First-principles data

compound & symmetry & method & result \\
\hline
Ni$_2$ZrRuCl$_{12}$ & Pc, #7 & PBEsol+DMFT at 600 K, paramagnetic & largest instantaneous local moment along one axis by DMFT 2.06 μB; paramagnet's largest lasting local moment along one axis by DMFT 1.90 μB \\
O3-NaTiO$_2$ & - & r2SCAN+DMFT at 600 K, paramagnetic & largest instantaneous local moment along one axis by DMFT 1.33 μB; paramagnet's largest lasting local moment along one axis by DMFT 0.39 μB; paramagnet's gap by DMFT 0.0 eV \\
NiCrO$_4$ & Cmcm, #63 & r2SCAN+DMFT at 600 K, paramagnetic & largest instantaneous local moment along one axis by DMFT 1.85 μB; paramagnet's largest lasting local moment along one axis by DMFT 1.78 μB; paramagnet's gap by DMFT 1.9 eV \\